Simulation summary

* TlRaO₃ (space group Pm3̄m, No. 221): PBEsol, Reuss's bound at 300 K Reuss-averaged bulk modulus at 300 K (PBEsol) 87.0 GPa